Calculations on Mn3Al10 [P6_3/mmc] with r²SCAN yield a mean linear thermal expansion (1000 K) of 15.5 ppm/K.
Calculations on BiNiSe [P2_13] with r²SCAN yield a mean linear thermal expansion (1000 K) of 13.2 ppm/K and a mean linear thermal expansion (1300 K) of 13.3 ppm/K.
Calculations on FeSi-type RuGe with r²SCAN yield a mean linear thermal expansion (1000 K) of 7.5 ppm/K and a mean linear thermal expansion (1300 K) of 7.5 ppm/K.
Calculations on MgZn3Se4 [I-42m] with r²SCAN yield a mean linear thermal expansion (100 K) of 3.3 ppm/K, a mean linear thermal expansion (200 K) of 6.5 ppm/K, a mean linear thermal expansion (300 K) of 7.4 ppm/K, a mean linear thermal expansion (400 K) of 7.7 ppm/K, a mean linear thermal expansion (500 K) of 7.9 ppm/K and a mean linear thermal expansion (700 K) of 8.0 ppm/K.